crystal	symmetry	case	experiment	method	remark	result
Sr3PdBi2	Pnma, orthorhombic	-	-	r2SCAN+rVV10	-	E_hull 0.0 meV atom⁻¹; cohesive energy per atom 3.57 eV atom⁻¹; D_calc 6.60 g/cm^3; spin-orbit-corrected formation energy per atom -0.990 eV atom⁻¹
NiScF6	R-3	-	-	r2SCAN+U	-	one-dimensional rms displacement of Ni atoms at 0 K 0.039 Å; one-dimensional rms displacement of Sc atoms at 0 K 0.043 Å; one-dimensional rms displacement of F atoms at 0 K 0.065 Å
Mg2CdZnO4	P-4m2	-	-	r²SCAN	-	calculated band-gap energy 1.84 eV
Cs2RbIrO4	I-4m2, tetragonal	-	-	r²SCAN	-	magnitude of C_Q(O) 1.48 MHz; highest O NQR frequency 0.442 MHz
Ge3Ta4O16	I-43m, cubic	-	-	HSE06	-	calculated E_g^dir 6.07 eV; D_calc 6.99 g/cm^3; formation energy ΔE_cp relative to the most competing phases 41 meV atom⁻¹
AlSiO3	P-31m, trigonal	-	-	HISS	-	bulk modulus B 177 GPa
Sc3TiPd4	I4/mmm, tetragonal	+1% (001) biaxial strain	-	rMS-RPBEl	-	calculated band-gap energy 0.00 eV
AgCuNiF6	P-31c, trigonal	-	-	r2SCAN+U	-	V/N 12.8 Å³/atom
Ru2Rh4In5Ga	I4mm	+3% uniaxial strain along [110], other dimensions held	-	PET-MAD-S 1.6 (machine-learned potential)	-	wavenumber of the lowest-lying optical phonon at the Brillouin zone centre (negative if imaginary) 55.21 cm⁻¹
SnGe2SeTe2	Cm, monoclinic	(010) face, 8.3 Å slab	-	LDA	-	calculated band-gap energy 0.28 eV
PdGeBi	C2/m, monoclinic	-	-	r²SCAN	-	hyperbolic bandwidth 0.00 eV; mean ε2 over 800–2500 nm (interband only, no Drude term) 44
Mn2TiSe6	C2/m, monoclinic	-	-	r2SCAN+rVV10	-	magnetic moment per atom 0.00 μB per atom
BaPt2Zn2	I4/mmm, tetragonal	-	-	r2SCAN+SOC	-	enthalpy of formation -0.66 eV atom⁻¹
CaAg5	F-43m, cubic	-	-	PET-OMat-S (machine-learned potential)	-	enthalpy of formation -0.17 eV atom⁻¹
Cs3RbSr2Ca2As4	Fmm2	-	-	SevenNet-l3i5 (machine-learned potential)	-	V/N 40.2 Å³/atom
YNi2Ge	R-3m, rhombohedral	-	-	r²SCAN	-	enthalpy of formation -0.57 eV atom⁻¹
MnP2O6	C2/c, monoclinic	-	MnP2O6 (amorphous): refractive index 1.577 (at 546.06 nm, melt-quenched glass)	r2SCAN+U shifted to the HSE06 gap	-	refractive index n for 589 nm light polarised at 4° to the c axis 1.62; n_b(589 nm) 1.65; refractive index at 589 nm nearly normal to the bc plane 1.66
Mg6SnO8	Fm-3m	holes	-	HSE06 + spin-orbit coupling	-	Seebeck coefficient at 900 K and a carrier concentration of 1e+18 cm⁻³ 835 μV/K; Seebeck coefficient at 900 K and a carrier concentration of 1e+19 cm⁻³ 636 μV/K; Seebeck coefficient at 900 K and a carrier concentration of 1e+20 cm⁻³ 438 μV/K; Seebeck coefficient at 900 K and a carrier concentration of 1e+21 cm⁻³ 240 μV/K
Cs3P7	P4_1, tetragonal	-	-	HSE06	-	calculated band-gap energy 3.08 eV
U2Mo2C3	C2/m	-	-	PBEsol	-	bulk modulus B 202 GPa
LaPtSi	I4_1md, tetragonal	-	-	r²SCAN	-	elastic constant C11 163 GPa; elastic constant C12 77.7 GPa; elastic constant C13 90.7 GPa; elastic constant C33 196 GPa; elastic constant C44 34.6 GPa; elastic constant C66 40.9 GPa
Li6UO6	R-3m, rhombohedral	-	-	r²SCAN	-	conduction-band Fröhlich electron–phonon coupling constant 9.24; average LO phonon energy 89 meV
BaCu2P2Se6	P-1	-	-	r2SCAN+rVV10	-	Pugh's ductility index (B/G) 2.35; longitudinal speed of sound 3.10 km s⁻¹; transverse sound velocity 1.61 km s⁻¹; mean sound speed 1.81 km s⁻¹; Debye temp. 182 K; κ_min 0.40 W/(m·K)
La2NiSn	Pnma	-	-	r²SCAN	-	interband contribution to ε_2 at 0.5 eV 35; interband contribution to ε_2 at 0.75 eV 33; interband contribution to ε_2 at 1 eV 30; interband contribution to ε_2 at 1.25 eV 27; interband contribution to ε_2 at 1.5 eV 24; interband contribution to ε_2 at 2 eV 18
Sn3O4	P4_2/mbc, tetragonal	C_O, site multiplicity 8, Wyckoff letter h, frac. coords 0.1 0.62 0	-	DD-RSH-CAM	further charges may be stable	(0/-) defect level above the top of the valence band 1.21 eV; (0/-) defect level below the bottom of the conduction band 1.69 eV; (-/2-) defect level above the top of the valence band 1.57 eV; (-/2-) defect level below the bottom of the conduction band 1.33 eV
Zr6RuTe2	P-62m, hexagonal	-	-	r²SCAN	-	bulk modulus B 122 GPa
K4MnNp3S8	R-3m	-	-	r2SCAN+rVV10	-	density of states at the Fermi level with spin-orbit coupling 0.18 per eV per atom
Pd8Si2Se	C2/m, monoclinic	-	-	r²SCAN	-	average Bader volume of Pd 16.0 Å^3; average Bader volume of Si 9.6 Å^3; average Bader volume of Se 17.6 Å^3
Zr3Pt4Si4	Immm, orthorhombic	-	-	r²SCAN	-	bulk modulus B 198 GPa
Na4Ni(P2O7)F2	Imma, orthorhombic	-	-	r2SCAN+U	-	T_MFA 26 K; Weiss constant θ -26 K; magnon bandwidth 6.8 meV; maximum magnon velocity v_max 3.6 km s⁻¹
SrAl2S4	Fddd, orthorhombic	Mn_Al, site multiplicity 32, Wyckoff letter h, frac. coords 0.08 0.3 0.25	-	r2SCAN with HSE06 band edges	further charges may be stable	ZPL energy for electron capture by the 0 charge state 3.01 eV; reorganization energy for electron capture by the q = 0 defect 0.66 eV; average vibrational quantum for electron capture by a centre of charge 0 36 meV; lower bound on the electron–phonon coupling strength (Huang–Rhys S) for electron capture at defect charge 0 18.2; luminescence band maximum for radiative capture of an electron by the defect with charge 0 2.35 eV
BaSi2P2	P42mc	-	-	r²SCAN	-	wavenumber of the highest-lying longitudinal polar phonon 480 cm⁻¹